First-principles data

Crystal & Theory & Remark & Calculated band gap of the slab [eV] \\
\hline
amorphous SiO$_2$/predominantly crystalline HfO$_2$ with an oxide layer of 75% yttrium and 25% gallium & r2SCAN with HSE06's opening & a learned potential made the glass & 5.015 \\
amorphous SiO$_2$/predominantly crystalline HfO$_2$ with an oxide layer of 75% niobium and 25% tin & r2SCAN with HSE06's opening & a learned potential made the glass & 4.003 \\